DFT results

SrMgAsF (P4/nmm) by HSE06 -> conventional cell volume 167.2 Å³, number of formula units Z 2, volume per atom 20.90 Å³
Cu₂K₂SSe (C2/m) by PBEsol -> conventional cell volume (24 atoms) 534.8 Å³, volume per atom 22.28 Å³
AsGa₂P (P3m1) by PET-MAD-S 1.6 (machine-learned potential) -> conventional cell volume 86.02 Å³, number of atoms in the cell 4, volume per atom 21.51 Å³
CoSiTi (P6₃mc) by PET-OMat-S (machine-learned potential) -> conventional cell volume 79.70 Å³, number of atoms in the cell 6
O₉TiV₃ (C2/m) by r2SCAN+U -> conventional cell volume (Z = 4) 616.7 Å³
GeSe₂Sn (Pmn2₁) by rev-vdW-DF2 -> conventional cell volume 202.8 Å³, number of formula units Z 2
rock-salt SrSe (Fm-3m) by SevenNet-l3i5+D3(BJ) (machine-learned potential) -> conventional cell volume (Z = 4) 240.5 Å³, volume per atom 30.07 Å³
CaBi2TiO6 (R3) by HSE06 -> conventional cell volume (hexagonal axes, Z = 3) 425.5 Å³